{"compound": "In₂ZnAu₂", "space_group": "Pmmn, orthorhombic", "method": "DFT-r2SCAN", "Vzz(Zn) [×10²¹ V/m²]": 2.30, "EFG asymmetry parameter η at the Zn site": 0.98, "abs(CQ) for Zn [MHz]": 6.78, "highest NQR transition frequency for Zn [MHz]": 1.80}
{"compound": "RuMoNb₂", "space_group": "P4/mmm, tetragonal", "method": "DFT-r2SCAN", "Vzz(Nb) [×10²¹ V/m²]": 0.94, "EFG asymmetry parameter η at the Nb site": 0.56, "abs(CQ) for Nb [MHz]": 7.31, "highest NQR transition frequency for Nb [MHz]": 1.19, "Vzz(Mo) [×10²¹ V/m²]": -6.28, "EFG asymmetry parameter η at the Mo site": 0.00}
{"compound": "Sc2Se", "space_group": "Cmcm", "method": "DFT-r2SCAN", "Vzz(Se) [×10²¹ V/m²]": -3.44, "EFG asymmetry parameter η at the Se site": 0.54}
{"compound": "C₇H₁₁N₃O₂S", "space_group": "P1̄, triclinic", "method": "r²SCAN+rVV10", "Vzz(S) [×10²¹ V/m²]": -24.0, "EFG asymmetry parameter η at the S site": 0.65, "abs(CQ) for S [MHz]": 40.3, "highest NQR transition frequency for S [MHz]": 21.5}
{"compound": "FeMnY", "space_group": "Imma, orthorhombic", "method": "DFT-r2SCAN", "Vzz(Y) [×10²¹ V/m²]": -2.99, "EFG asymmetry parameter η at the Y site": 0.40, "Vzz(Mn) [×10²¹ V/m²]": -3.43, "EFG asymmetry parameter η at the Mn site": 0.63, "abs(CQ) for Mn [MHz]": 27.4, "highest NQR transition frequency for Mn [MHz]": 7.69}
{"compound": "Rh₂Li₂GeO₆", "space_group": "C2/m, monoclinic", "method": "DFT-r2SCAN", "Vzz(Ge) [×10²¹ V/m²]": -6.73, "EFG asymmetry parameter η at the Ge site": 0.87, "abs(CQ) for Ge [MHz]": 31.9, "highest NQR transition frequency for Ge [MHz]": 4.98}
{"compound": "CuBC4N4", "space_group": "P-43m", "method": "DFT-r2SCAN", "Vzz(Cu) [×10²¹ V/m²]": 0.00, "Vzz(B) [×10²¹ V/m²]": 0.00, "Vzz(C) [×10²¹ V/m²]": -4.41, "EFG asymmetry parameter η at the C site": 0.00, "Vzz(N) [×10²¹ V/m²]": -6.59, "EFG asymmetry parameter η at the N site": 0.00}
{"compound": "MnRhPt2", "space_group": "Cmmm", "method": "DFT-r2SCAN", "Vzz(Mn) [×10²¹ V/m²]": 2.94, "EFG asymmetry parameter η at the Mn site": 0.25, "abs(CQ) for Mn [MHz]": 23.5, "highest NQR transition frequency for Mn [MHz]": 6.96, "Vzz(Rh) [×10²¹ V/m²]": 2.49}